Calculated properties

Compound; Symmetry; Method; Remark; net magnetic moment μ [μB/atom]
Sm2Ge2O7; No. 227; r2SCAN meta-GGA; 4f moments left out; 0.00
Mn2Al3Si3O11(OH)3; No. 11; DFT (PBE); in its own antiferromagnetic order; 0.00
scandium copper germanide ScCuGe; No. 189; r2SCAN+rVV10; -; 0.00
LaPuH2I4; No. 187; r2SCAN+rVV10; -; 0.62
Sc2Fe3Rh intermetallic; No. 166; r2SCAN meta-GGA; -; 1.10
LaFe6Sn6 intermetallic; No. 191; r2SCAN meta-GGA; -; 0.00
Ag2CdSiTe3S; No. 8; HSEsol; -; 0.00
FeCoNi3Pt3 intermetallic; No. 12; r2SCAN+rVV10; -; 1.16
V3MoSe2Te6; No. 156; r2SCAN+rVV10; -; 0.26
MgFe3Rh4 intermetallic; No. 47; r2SCAN meta-GGA; -; 1.71
Ba3PtAu2Al9 intermetallic; No. 129; r2SCAN meta-GGA; -; 0.00
Ce2Ti2SiO9; No. 12; r2SCAN+U; -; 0.00
potassium magnesium palladium chloride KMgPdCl6; No. 5; r2SCAN+rVV10; -; 0.00
niobium molybdenum oxide Nb2MoO6; No. 13; r2SCAN+U; -; 0.00
NaPuMo2O8; I-4; r2SCAN+U; -; 0.42
CaCuP2O7; No. 14; HSE06+D3; in its own antiferromagnetic order; 0.00